DFT results

r2SCAN meta-GGA predicts that Y$_2$CoTi$_2$N$_5$ (Cm) has a volume of the unit cell (Z = 4) of 454.8 Å³.
rev-vdW-DF2 gives TaNbPd$_2$ (P4mm) a unit cell volume of 65.98 Å³ and a number of formula units Z of 1.
r2SCAN meta-GGA gives In$_3$GaTe$_2$Se$_2$ (C2) a conventional cell volume of 490.1 Å³, a number of formula units Z of 2 and a volume per atom of 30.63 Å³.
r2SCAN meta-GGA predicts that La$_4$In$_3$ (I4/mmm) has a volume of the unit cell of 453.2 Å³ and a number of atoms in the cell of 14.
vdW-DF2 gives C15 ZrMo2 (Fd-3m) a conventional cell volume (Z = 8) of 466.1 Å³.
r2SCAN meta-GGA predicts that orthorhombic CaCl2 (Pnnm) has a cell volume V of 168.5 Å³ and a number of atoms in the cell of 6.
MACE-MPA-0 (machine-learned potential) gives GaScInN3 (P2/m) a cell volume of 138.2 Å³ and a number of formula units Z of 2.
MACE-MPA-0 (machine-learned potential) gives BaBiO$_2$Cl (Cmcm) a cell volume (20 atoms) of 470.9 Å³.
MACE-MPA-0 (machine-learned potential) gives Sc4ZrAg5 (P4/mmm) a unit cell volume of 204.7 Å³, a number of atoms in the cell of 10 and a volume per atom of 20.47 Å³.
DFT (PBEsol) predicts that Li$_2$FeSe$_3$ (C2/m) has a conventional cell volume of 415.6 Å³ and a number of formula units Z of 4.
DFT (PBEsol) predicts that HgSb$_2$ (P$\bar{3}$m1) has a unit cell volume (3 atoms) of 83.28 Å³.
r²SCAN+rVV10 gives C$_{14}$H$_{18}$N$_4$ (Pc) a volume of the conventional unit cell of 610.6 Å³ and a number of formula units Z of 2.